orthorhombic Zn$_3$AuY$_3$ (space group Imm2, No. 44) was studied in r²SCAN, where its net magnetization equals 0.11 μB/atom.

Within r2SCAN+U, monoclinic CrP$_2$O$_6$ (space group C2/c, No. 15) is found to have a VB1–VB2 splitting in the spin channel of the VBM of 0.00 eV.

hexagonal Rh$_2$Te (space group P-62m, No. 189) was studied in r²SCAN, where its PDOS(E$_F$) of rhodium 4d orbitals per eV per atom of Rh equals 0.43, its PDOS(E$_F$) of tellurium 5s orbitals per eV per atom of Te equals 0.029 and its PDOS(E$_F$) of tellurium 5p orbitals per eV per atom of Te equals 0.19.

Within r2SCAN+rVV10, a self-trapped electron in TaI2Cl3 (space group P-1) is found to have a polaron stabilization energy of 0.10 eV, a level position below the CBM of 0.24 eV and an energy cost of the lattice distortion of 0.14 eV.

Within r²SCAN, orthorhombic GaPt$_2$Sc (space group Cmcm, No. 63) is found to have a ρλ figure of merit along the worst transport axis of 25.2 ×10⁻¹⁶ Ω m².

Within RPBE against the same mixture relaxed again, monoclinic HfSc$_2$MgDy$_6$S$_{14}$ (space group P2/m, No. 10) (compare: mixture) is found to have a RPBE formation energy with respect to the mixture of competing phases of 3 meV atom⁻¹.

Within r²SCAN, the (100) surface of Co2SiP (space group P21/c) (no spin) is found to have a WF of 4.89 eV.

Within HSE, rhombohedral Pd$_3$Ca$_2$As (space group R-3m, No. 166) is found to have a computed band gap of 0.00 eV.

Within an estimate of Ce³⁺'s light (r2SCAN+U ΔSCF and a learned potential's force constants, scaled to measurement), monoclinic AlMg$_2$Sr$_2$LiN$_4$ (space group P2$_1$/m, No. 11) is found to have an estimated Ce³⁺ 5d–4f photoluminescence (PL) energy of 1.67 eV.

orthorhombic Pd$_2$Ba$_2$CsSi$_{15}$ (space group Imma, No. 74) was studied in Meep, on r2SCAN, where its wire-grid PER at 365 nm equals 43.2 dB and its 365 nm transmittance as a wire-grid polarizer equals 62 %.

amorphous Sn68In18W8Zn6 oxide was studied in r2SCAN+rVV10 (remark: a learned potential made the glass; this method failed its lab check; its conductivities tend to be low), where its k$_{AF}$ (T = 600 K) equals 0.878 W m-1 K-1.

Within r²SCAN, monoclinic RuCa$_2$LiO$_6$ (space group P2$_1$/c, No. 14) is found to have a V$_{zz}$(Li) of -0.07 ×10²¹ V/m², an electric field gradient asymmetry η at the lithium nucleus of 0.61, an absolute value of the nuclear quadrupole coupling constant of lithium of 0.070 MHz, a highest NQR transition frequency for Li of 0.037 MHz, a V$_{zz}$(Ca) of -1.76 ×10²¹ V/m² and an electric field gradient asymmetry η at the calcium nucleus of 0.37.